* tetragonal TiNi₆Cd intermetallic [P4/mmm, #123]: PET-OMat-S (machine-learned potential) (remark: without LO-TO splitting) highest phonon wavenumber at q = 0 (without LO–TO splitting) 265 cm⁻¹